When Ca2Al7 (space group R-3m) is calculated with r2SCAN, the product of resistivity and electron mean free path along the least favourable axis is 19.6 ×10⁻¹⁶ Ω m².
We ran r²SCAN shifted to the HSE06 gap on PuCuCaS3 (space group Cmcm, No. 63) and found that its calculated absorption onset energy minus bandgap is 0.24 eV, its threshold energy for direct absorption of 10 per micrometer is 1.96 eV, its 589 nm absorption coefficient due to k-conserving transitions is 11 per μm and its maximum theoretical PV efficiency for a 0.5-micrometer-thick absorber (direct absorption only) is 23.3 %.